## tetragonal Zr8MoWGe6 in No. 121
HSE results
cell volume: 585.4 Å³
number of atoms in the cell: 32
volume per atom: 18.29 Å³

## BaCaOsO6 in P3
r²SCAN results
cell volume V: 118.9 Å³
number of atoms in the cell: 9
volume per atom: 13.21 Å³

## monoclinic AuInSn3 in No. 9
GGA-PBE results
unit-cell volume: 523.3 Å³
number of formula units Z: 4

## Cs2TlGaCl3F3 in R3m
GGA-PBE results
unit cell volume (hexagonal axes, 30 atoms): 796.3 Å³
volume per atom: 26.54 Å³

## tetragonal PbBiSbTe4 in No. 119
GGA-PBEsol results
unit cell volume: 482.0 Å³
number of atoms in the cell: 14

## rhombohedral ZnSiO3 in No. 161
rigid-ion Morse (force field) results
unit-cell volume (hexagonal axes, Z = 6): 265.6 Å³

## tetragonal K2Na2OI2 in No. 139
GGA-PBEsol results
cell volume (14 atoms): 421.3 Å³
volume per atom: 30.10 Å³

## tetragonal Tl2Se5 in No. 87
GGA-PBEsol results
unit cell volume: 387.9 Å³
number of atoms in the cell: 14

## columbite MnNb2O6
r²SCAN+rVV10 results
volume of the conventional unit cell (Z = 4): 416.2 Å³

## BaPt2BAs in I4mm
r²SCAN+D3(BJ) results
unit cell volume (10 atoms): 197.9 Å³

## rhombohedral W2Te3Se in No. 160
r²SCAN+rVV10 results
unit cell volume (hexagonal axes, 36 atoms): 888.1 Å³

## monoclinic InPbI2Br in No. 8
BLYP results
volume of the conventional unit cell: 945.9 Å³
number of formula units Z: 4